Simulation summary

PBEsol predicts that Ba2Y2Bi2S (I4/mmm) has a unit cell volume (14 atoms) of 470.9 Å³ and a volume per atom of 33.63 Å³. MACE-MPA-0 (machine-learned potential) predicts that Ni7Co2Fe2Mn (P-4m2) has a unit cell volume of 135.4 Å³, a number of atoms in the cell of 12 and a volume per atom of 11.28 Å³. HSE06 predicts that barium selenide (R3m) has a unit cell volume (hexagonal axes) of 436.7 Å³ and a number of formula units Z of 6. CHGNet 0.3.0+D3(BJ) (machine-learned potential) gives rubidium silver bismuth chloride (Fm-3m) a unit cell volume of 1217 Å³, a number of formula units Z of 4 and a volume per atom of 30.43 Å³. r2SCAN gives Ba2NF (R-3m) a unit cell volume (hexagonal axes) of 275.3 Å³ and a number of formula units Z of 3. PBEsol gives Hf4ZrC4 (I4/m) a unit cell volume (18 atoms) of 246.7 Å³. PBEsol gives SnSi2O6 (Ima2) a unit cell volume (Z = 4) of 543.5 Å³. r2SCAN predicts that Rh2Fe (Cm) has a unit cell volume (Z = 4) of 160.1 Å³.